[r²SCAN] RhPdCuAl (F-43m, No. 216), +3% biaxial strain in the (111) plane, other dimensions held: lowest ω_opt(Γ) (< 0 if imaginary) = 150.7 cm⁻¹
[r²SCAN] Li2CdSnBr6 (R3, No. 146), +0.75% biaxial strain in the (10-10) plane: lowest ω_opt(Γ) (< 0 if imaginary) = 48.88 cm⁻¹
[PBEsol] Cd2SiGePAs3 (P1, No. 1), on the lattice of Zn2SiGePAs3: lowest ω_opt(Γ) (< 0 if imaginary) = 22.29 cm⁻¹
[r²SCAN] Ca3BN3 (P4/mmm, No. 123): lowest ω_opt(Γ) (< 0 if imaginary) = 109.2 cm⁻¹, lattice thermal conductivity (κ_xx + κ_yy + κ_zz)/3 at 300 K = 10.96 W m-1 K-1, in-plane (⊥ c) lattice thermal conductivity at 300 K = 13.63 W m-1 K-1, lattice thermal conductivity κ_L along c at 300 K = 5.606 W m-1 K-1, isotopically pure lattice thermal conductivity κ_pure at 300 K, averaged over x, y and z = 11.24 W m-1 K-1